DFT results

crystal  symmetry  functional  result  observed
Cs2Au3H6  C2/m  r2SCAN  energy above the hull (EAH) 48 meV atom⁻¹; cohesive energy per atom 2.52 eV/atom; electronic density of states at the Fermi level N(E$_{F}$) 0.04 per eV per atom; Sommerfeld parameter γ from the bare DOS at E$_{F}$ 1.1 mJ/(mol K²); density 6.19 g/cm³; ΔE$_{f}$ with SOC -0.195 eV/atom  -
La$_{12}$GeSi$_{6}$  Im$\bar{3}$  r2SCAN  energy above the hull (EAH) 88 meV atom⁻¹; cohesive energy per atom 4.76 eV/atom; electronic density of states at the Fermi level N(E$_{F}$) 0.65 per eV per atom; Sommerfeld parameter γ from the bare DOS at E$_{F}$ 28.9 mJ/(mol K²); density 5.56 g/cm³  -
La5Sn3Br  P63/mcm  r2SCAN  energy above the hull (EAH) 0.0 meV atom⁻¹; cohesive energy per atom 4.56 eV/atom; electronic density of states at the Fermi level N(E$_{F}$) 0.41 per eV per atom; Sommerfeld parameter γ from the bare DOS at E$_{F}$ 8.82 mJ/(mol K²); density 6.53 g/cm³; ΔE$_{f}$ with SOC -1.147 eV/atom  -
RbYCu2Sb2  P-3m1  r2SCAN+rVV10  energy above the hull (EAH) 8 meV atom⁻¹; cohesive energy per atom 3.82 eV/atom; electronic density of states at the Fermi level N(E$_{F}$) 0.18 per eV per atom; Sommerfeld parameter γ from the bare DOS at E$_{F}$ 2.58 mJ/(mol K²); density 5.76 g/cm³; ΔE$_{f}$ with SOC -0.650 eV/atom  -
SrSi  Immm  r2SCAN  energy above the hull (EAH) 48 meV atom⁻¹; cohesive energy per atom 3.73 eV/atom; electronic density of states at the Fermi level N(E$_{F}$) 0.28 per eV per atom; Sommerfeld parameter γ from the bare DOS at E$_{F}$ 1.30 mJ/(mol K²); density 3.43 g/cm³  SrSi (CrB type (CaSi isotype), Cmcm): density = 3.47 g/cm³ (single crystal, X-ray density)
Rb$_{2}$NaZnF$_{6}$  Fm$\bar{3}$m  r2SCAN  energy above the hull (EAH) 0.0 meV atom⁻¹; cohesive energy per atom 3.58 eV/atom; electronic density of states at the Fermi level N(E$_{F}$) 0.63 per eV per atom; Sommerfeld parameter γ from the bare DOS at E$_{F}$ 14.9 mJ/(mol K²); density 4.17 g/cm³  -
YPtCu$_{4}$  F$\bar{4}$3m  r2SCAN  energy above the hull (EAH) 38 meV atom⁻¹; cohesive energy per atom 4.64 eV/atom; electronic density of states at the Fermi level N(E$_{F}$) 0.67 per eV per atom; Sommerfeld parameter γ from the bare DOS at E$_{F}$ 9.48 mJ/(mol K²); density 10.42 g/cm³; ΔE$_{f}$ with SOC -0.402 eV/atom  -
CsCdSb  P4/nmm  r2SCAN+rVV10  energy above the hull (EAH) 0.0 meV atom⁻¹; cohesive energy per atom 2.17 eV/atom; electronic density of states at the Fermi level N(E$_{F}$) 0.09 per eV per atom; Sommerfeld parameter γ from the bare DOS at E$_{F}$ 0.66 mJ/(mol K²); density 5.67 g/cm³; ΔE$_{f}$ with SOC -0.536 eV/atom  -
HfMoAg  P4/nmm  r2SCAN  energy above the hull (EAH) 35 meV atom⁻¹; cohesive energy per atom 5.04 eV/atom; electronic density of states at the Fermi level N(E$_{F}$) 0.44 per eV per atom; Sommerfeld parameter γ from the bare DOS at E$_{F}$ 3.09 mJ/(mol K²); density 11.87 g/cm³; ΔE$_{f}$ with SOC -0.088 eV/atom  -
V$_{3}$Pd  Cmmm  r2SCAN  energy above the hull (EAH) 46 meV atom⁻¹; cohesive energy per atom 4.65 eV/atom; electronic density of states at the Fermi level N(E$_{F}$) 0.87 per eV per atom; Sommerfeld parameter γ from the bare DOS at E$_{F}$ 8.24 mJ/(mol K²); density 7.81 g/cm³  -
ScRh$_{4}$Al$_{3}$  P4/mmm  r2SCAN  energy above the hull (EAH) 0.0 meV atom⁻¹; cohesive energy per atom 5.73 eV/atom; electronic density of states at the Fermi level N(E$_{F}$) 0.23 per eV per atom; Sommerfeld parameter γ from the bare DOS at E$_{F}$ 4.32 mJ/(mol K²); density 7.98 g/cm³  -
FeRuRh$_{6}$  P4/mmm  r2SCAN  energy above the hull (EAH) 18 meV atom⁻¹; cohesive energy per atom 5.50 eV/atom; electronic density of states at the Fermi level N(E$_{F}$) 0.83 per eV per atom; Sommerfeld parameter γ from the bare DOS at E$_{F}$ 15.68 mJ/(mol K²); density 11.84 g/cm³  -
Hf4ZrCu  P4/mmm  r2SCAN  energy above the hull (EAH) 51 meV atom⁻¹; cohesive energy per atom 5.87 eV/atom; electronic density of states at the Fermi level N(E$_{F}$) 0.95 per eV per atom; Sommerfeld parameter γ from the bare DOS at E$_{F}$ 13.38 mJ/(mol K²); density 11.65 g/cm³; ΔE$_{f}$ with SOC -0.037 eV/atom  -
Sc$_{2}$Mo$_{4}$Cu$_{3}$C$_{3}$  C2/c  r2SCAN  energy above the hull (EAH) 80 meV atom⁻¹; cohesive energy per atom 5.65 eV/atom; electronic density of states at the Fermi level N(E$_{F}$) 0.50 per eV per atom; Sommerfeld parameter γ from the bare DOS at E$_{F}$ 14.0 mJ/(mol K²); density 7.24 g/cm³  -
La$_{2}$AuSb$_{4}$  P$\bar{4}$m2  r2SCAN+rVV10  energy above the hull (EAH) 22 meV atom⁻¹; cohesive energy per atom 4.29 eV/atom; electronic density of states at the Fermi level N(E$_{F}$) 0.43 per eV per atom; Sommerfeld parameter γ from the bare DOS at E$_{F}$ 7.07 mJ/(mol K²); density 7.91 g/cm³; ΔE$_{f}$ with SOC -0.955 eV/atom  -
Pd$_{6}$SnTe  P4/mmm  r2SCAN  energy above the hull (EAH) 65 meV atom⁻¹; cohesive energy per atom 4.09 eV/atom; electronic density of states at the Fermi level N(E$_{F}$) 0.62 per eV per atom; Sommerfeld parameter γ from the bare DOS at E$_{F}$ 11.68 mJ/(mol K²); density 11.18 g/cm³; ΔE$_{f}$ with SOC -0.315 eV/atom  -
TiRh4Zn2Sn  P4/mmm  r2SCAN  energy above the hull (EAH) 3 meV atom⁻¹; cohesive energy per atom 4.77 eV/atom; electronic density of states at the Fermi level N(E$_{F}$) 0.30 per eV per atom; Sommerfeld parameter γ from the bare DOS at E$_{F}$ 5.60 mJ/(mol K²); density 10.24 g/cm³; ΔE$_{f}$ with SOC -0.686 eV/atom  -
tetragonal Na4UTe5  #87  r2SCAN+rVV10  energy above the hull (EAH) 90 meV atom⁻¹; cohesive energy per atom 3.23 eV/atom; electronic density of states at the Fermi level N(E$_{F}$) 0.46 per eV per atom; Sommerfeld parameter γ from the bare DOS at E$_{F}$ 10.9 mJ/(mol K²); density 5.13 g/cm³; ΔE$_{f}$ with SOC -0.939 eV/atom  -
Ag8Se  I4/mmm  r2SCAN  energy above the hull (EAH) 40 meV atom⁻¹; cohesive energy per atom 2.84 eV/atom; electronic density of states at the Fermi level N(E$_{F}$) 0.22 per eV per atom; Sommerfeld parameter γ from the bare DOS at E$_{F}$ 4.68 mJ/(mol K²); density 9.76 g/cm³  -
Tl$_{2}$SeF  P4/nmm  r2SCAN+rVV10  energy above the hull (EAH) 63 meV atom⁻¹; cohesive energy per atom 3.14 eV/atom; electronic density of states at the Fermi level N(E$_{F}$) 0.15 per eV per atom; Sommerfeld parameter γ from the bare DOS at E$_{F}$ 1.44 mJ/(mol K²); density 8.02 g/cm³; ΔE$_{f}$ with SOC -1.007 eV/atom  -
Li$_{2}$PbBiCl$_{8}$  P2/m  r2SCAN+rVV10  energy above the hull (EAH) 73 meV atom⁻¹; cohesive energy per atom 3.04 eV/atom; electronic density of states at the Fermi level N(E$_{F}$) 0.16 per eV per atom; Sommerfeld parameter γ from the bare DOS at E$_{F}$ 4.7 mJ/(mol K²); density 3.93 g/cm³; ΔE$_{f}$ with SOC -1.369 eV/atom  -
InV$_{2}$O$_{5}$  Cmcm  r2SCAN+U  energy above the hull (EAH) 50 meV atom⁻¹; electronic density of states at the Fermi level N(E$_{F}$) 0.20 per eV per atom; Sommerfeld parameter γ from the bare DOS at E$_{F}$ 3.84 mJ/(mol K²); density 5.08 g/cm³  -
La$_{4}$Fe$_{3}$IrSi$_{4}$  P$\bar{4}$m2  r2SCAN  energy above the hull (EAH) 76 meV atom⁻¹; cohesive energy per atom 5.23 eV/atom; electronic density of states at the Fermi level N(E$_{F}$) 0.67 per eV per atom; Sommerfeld parameter γ from the bare DOS at E$_{F}$ 19.1 mJ/(mol K²); density 6.86 g/cm³; ΔE$_{f}$ with SOC -0.603 eV/atom  -
Sc10RuPd3  P63/mmc  r2SCAN  energy above the hull (EAH) 5 meV atom⁻¹; cohesive energy per atom 4.74 eV/atom; electronic density of states at the Fermi level N(E$_{F}$) 1.13 per eV per atom; Sommerfeld parameter γ from the bare DOS at E$_{F}$ 37.2 mJ/(mol K²); density 5.02 g/cm³  -
CaCoPt$_{2}$Si$_{2}$  Cmmm  r2SCAN  energy above the hull (EAH) 53 meV atom⁻¹; cohesive energy per atom 5.41 eV/atom; electronic density of states at the Fermi level N(E$_{F}$) 0.35 per eV per atom; Sommerfeld parameter γ from the bare DOS at E$_{F}$ 4.92 mJ/(mol K²); density 9.71 g/cm³; ΔE$_{f}$ with SOC -0.813 eV/atom  -
Sr$_{2}$AgGa$_{7}$  P$\bar{4}$m2  r2SCAN  energy above the hull (EAH) 1 meV atom⁻¹; cohesive energy per atom 3.09 eV/atom; electronic density of states at the Fermi level N(E$_{F}$) 0.26 per eV per atom; Sommerfeld parameter γ from the bare DOS at E$_{F}$ 6.1 mJ/(mol K²); density 6.09 g/cm³  -
Y$_{4}$ZnInAl$_{2}$  R$\bar{3}$m  r2SCAN  energy above the hull (EAH) 39 meV atom⁻¹; cohesive energy per atom 3.91 eV/atom; electronic density of states at the Fermi level N(E$_{F}$) 0.40 per eV per atom; Sommerfeld parameter γ from the bare DOS at E$_{F}$ 7.52 mJ/(mol K²); density 5.09 g/cm³  -
ScIrGe  P4/nmm  r2SCAN  energy above the hull (EAH) 128 meV atom⁻¹; cohesive energy per atom 5.92 eV/atom; electronic density of states at the Fermi level N(E$_{F}$) 0.30 per eV per atom; Sommerfeld parameter γ from the bare DOS at E$_{F}$ 2.13 mJ/(mol K²); density 9.75 g/cm³; ΔE$_{f}$ with SOC -0.896 eV/atom  -
Ti$_{5}$Rh$_{4}$Pt  P4/mmm  r2SCAN  energy above the hull (EAH) 30 meV atom⁻¹; cohesive energy per atom 5.91 eV/atom; electronic density of states at the Fermi level N(E$_{F}$) 0.79 per eV per atom; Sommerfeld parameter γ from the bare DOS at E$_{F}$ 18.7 mJ/(mol K²); density 9.42 g/cm³; ΔE$_{f}$ with SOC -0.819 eV/atom  -
ThTc$_{2}$  P6$_{3}$/mmc  r2SCAN  energy above the hull (EAH) 0.0 meV atom⁻¹; cohesive energy per atom 6.28 eV/atom; electronic density of states at the Fermi level N(E$_{F}$) 0.74 per eV per atom; Sommerfeld parameter γ from the bare DOS at E$_{F}$ 5.19 mJ/(mol K²); density 12.26 g/cm³; ΔE$_{f}$ with SOC -0.145 eV/atom  -
BaRhPtBi$_{2}$  P2$_{1}$/m  r2SCAN+rVV10  energy above the hull (EAH) 5 meV atom⁻¹; cohesive energy per atom 4.46 eV/atom; electronic density of states at the Fermi level N(E$_{F}$) 0.56 per eV per atom; Sommerfeld parameter γ from the bare DOS at E$_{F}$ 6.65 mJ/(mol K²); density 11.15 g/cm³; ΔE$_{f}$ with SOC -0.549 eV/atom  -
NiZn$_{2}$  Cmcm  r2SCAN  energy above the hull (EAH) 31 meV atom⁻¹; cohesive energy per atom 2.72 eV/atom; electronic density of states at the Fermi level N(E$_{F}$) 0.33 per eV per atom; Sommerfeld parameter γ from the bare DOS at E$_{F}$ 2.34 mJ/(mol K²); density 8.59 g/cm³  -